Simulation summary

With self-consistent phonons (a learned potential corrected by PBEsol, on DFT's structure as the potential relaxed it when warm), we obtain for BiCaKF6 (P-6) a temperature above which SCPH gives no imaginary phonon modes (PBEsol-corrected potential) of 0.0 K, a lowest static phonon frequency among modes that double the unit cell at 300 K from SCPH using a potential corrected to PBEsol of 30 1/cm, a static frequency of the lowest zone-center optical phonon at 300 K (SCPH, PBEsol-corrected potential) of 34 1/cm, a static-limit frequency of the lowest optical phonon at Γ, if it is IR-active, at 300 K from SCPH with a PBEsol-corrected interatomic potential of 34 1/cm, a minimum static SCPH frequency in the superlattice at 300 K with a PBEsol-corrected potential of 30 1/cm and a vibrational entropy at 300 K by SCPH in a potential corrected to PBEsol of 252.9 J/(mol K).